DFT results

At the r²SCAN level, ZrTa3Fe7Co (P3m1) shows a cell volume of 165.6 Å³ and a number of atoms in the cell of 12. At the MACE-MPA-0 (machine-learned potential) level, Al$_2$GaN$_3$ (I4/mmm) shows a cell volume (Z = 2) of 106.2 Å³. At the r²SCAN level, Fe$_3$PbGe$_2$ (Cmmm) shows a cell volume of 195.7 Å³ and a number of atoms in the cell of 12. At the SevenNet-0 (machine-learned potential) level, sodium lanthanum titanate (NaLaTi$_2$O$_6$) (P4/mmm) shows a cell volume (Z = 1) of 119.7 Å³. At the MACE-MPA-0 (machine-learned potential) level, ordered Na$_{0.5}$Li$_{0.5}$TaO$_3$ (Cmmm) shows a cell volume (20 atoms) of 239.3 Å³. At the r2SCAN+U+rVV10 level, Rb$_3$Cu$_2$VCl$_9$ (P$\bar{3}$m1) shows a cell volume (Z = 1) of 350.1 Å³. According to MACE-MPA-0 (machine-learned potential), rutile-type iridium dioxide has a cell volume (Z = 2) of 66.66 Å³. According to r2SCAN+rVV10, PdPtSnO$_6$ (R3) has a cell volume (hexagonal axes) of 318.3 Å³ and a number of formula units Z of 3. According to HSE06, Mg2Cd2S2TeSe (P4/mmm) has a cell volume of 176.4 Å³ and a number of formula units Z of 1. At the SevenNet-l3i5+D3(BJ) (machine-learned potential) level, WSSe (P$\bar{3}$m1) shows a cell volume (Z = 2) of 109.5 Å³. At the r2SCANh level, Sr$_4$ZrSn$_5$O$_{16}$ (Cm) shows a cell volume of 803.9 Å³ and a number of formula units Z of 2. At the PBEsol level, potassium aurate (KAuO$_2$) (Cmcm) shows a cell volume of 307.4 Å³, a number of atoms in the cell of 16 and a volume per atom of 19.21 Å³. According to PBEsol, ordered LaAl$_{0.5}$Ga$_{0.5}$ (Cmcm) has a cell volume (16 atoms) of 395.7 Å³. According to r2SCAN+rVV10, MgS$_2$O$_6$·6H$_2$O (P$\bar{1}$) has a cell volume (Z = 1) of 278.1 Å³ and a volume per atom of 10.30 Å³. According to r2SCAN+rVV10, YAl$_4$GaN$_6$ (P3m1) has a cell volume (12 atoms) of 139.7 Å³ and a volume per atom of 11.64 Å³. According to SevenNet-l3i5 (machine-learned potential), ordered Sc$_4$Pt$_2$CuZn$_{0.5}$Cd$_{0.5}$ (P2/m) has a cell volume (16 atoms) of 292.9 Å³. At the HSE06 level, ordered CuIn$_{0.5}$Al$_{0.5}$S$_{0.5}$Se$_{1.5}$ (P1) shows a cell volume (8 atoms) of 180.0 Å³. At the r²SCAN level, Ti$_3$Ta$_2$Nb$_2$ (C2/m) shows a cell volume (14 atoms) of 248.8 Å³ and a volume per atom of 17.77 Å³. According to r²SCAN, germanium (Ge) (P$\bar{6}$m2) has a cell volume of 344.2 Å³ and a number of atoms in the cell of 15. At the r2SCANh level, Li$_2$ZnO$_2$ (I$\bar{4}$) shows a cell volume of 191.6 Å³, a number of formula units Z of 4 and a volume per atom of 9.580 Å³. According to PBEsol, NaO (Cmce) has a cell volume of 206.5 Å³, a number of atoms in the cell of 16 and a volume per atom of 12.91 Å³. At the MACE-MPA-0 (machine-learned potential) level, ZrSc5Ru8In2 (P2/m) shows a cell volume (Z = 1) of 269.0 Å³. According to r²SCAN, BaAgGaGe2 (I-4m2) has a cell volume of 228.8 Å³, a number of formula units Z of 2 and a volume per atom of 22.88 Å³. At the LDA level, ordered Sn$_{0.5}$Si$_{0.5}$O$_2$ (P$\bar{4}$2$_1$m) shows a cell volume of 116.4 Å³, a number of atoms in the cell of 12 and a volume per atom of 9.696 Å³.